Within PBE+U, FeAl2O4 (space group I41/amd) is found to have a unit cell volume (28 atoms) of 280.6 Å³ and a volume per atom of 10.02 Å³. Li$_3$AsSe$_3$ (space group R3c) was studied in r²SCAN, where its unit cell volume (hexagonal axes) equals 919.0 Å³, its number of formula units Z equals 6 and its volume per atom equals 21.88 Å³.